First-principles data

## Na2SrNpBr8 (space group P2/m, #10)
r²SCAN+U results
energy above the ground-state hull: 36 meV/atom
mass per unit volume: 4.00 g/cm^3

## Y6PtI10 (space group P-1)
r²SCAN+rVV10 results
energy above the ground-state hull: 0.0 meV/atom
cohesive energy: 4.26 eV/atom
mass per unit volume: 5.29 g/cm^3
SOC-corrected formation energy: -1.502 eV/atom

## Mg2As2O5 (space group P-1)
r2SCAN meta-GGA results
energy above the ground-state hull: 0.0 meV/atom
cohesive energy: 4.69 eV/atom
mass per unit volume: 3.92 g/cm^3

## RbCmTe4 (space group P4/nbm, #125)
r²SCAN+rVV10 results
energy above the ground-state hull: 0.0 meV/atom
cohesive energy: 3.57 eV/atom
mass per unit volume: 6.54 g/cm^3
net magnetisation: 0.00 μB per formula unit
SOC-corrected formation energy: -1.052 eV/atom

## Na2MgGaF7 weberite
r2SCAN meta-GGA results
energy above the ground-state hull: 0.0 meV/atom
cohesive energy: 4.40 eV/atom
mass per unit volume: 3.40 g/cm^3

## Zn3OF4 (space group Cc, #9)
r2SCAN meta-GGA results
energy above the ground-state hull: 95 meV/atom
cohesive energy: 3.60 eV/atom
mass per unit volume: 5.15 g/cm^3

## Ca20Ge9Si3O44 (space group P1, #1)
r2SCAN meta-GGA results
energy above the ground-state hull: 12 meV/atom
cohesive energy: 5.70 eV/atom
mass per unit volume: 3.65 g/cm^3

## Ca3PbTi4O12 (space group Pm, #6)
r2SCAN meta-GGA results
energy above the ground-state hull: 19 meV/atom
cohesive energy: 6.30 eV/atom
mass per unit volume: 5.13 g/cm^3
SOC-corrected formation energy: -3.186 eV/atom

## MnSO4 (space group P-1)
r²SCAN+U results
energy above the ground-state hull: 85 meV/atom
mass per unit volume: 3.17 g/cm^3
experiment: MnSO4 (α, Cmcm): density 3.46 g/cm³ (X-ray density, from lattice constants)

## RbAmGeS4 (space group P2_1, #4)
r²SCAN+rVV10 results
energy above the ground-state hull: 0.0 meV/atom
cohesive energy: 4.16 eV/atom
mass per unit volume: 4.72 g/cm^3
SOC-corrected formation energy: -1.344 eV/atom

## Tl2ZnCl2F2 (space group C2/m, #12)
r²SCAN+rVV10 results
energy above the ground-state hull: 36 meV/atom
cohesive energy: 3.32 eV/atom
mass per unit volume: 6.51 g/cm^3
SOC-corrected formation energy: -1.728 eV/atom

## CaNH (space group Pnma, #62)
r2SCAN meta-GGA results
energy above the ground-state hull: 0.0 meV/atom
cohesive energy: 3.99 eV/atom
mass per unit volume: 2.48 g/cm^3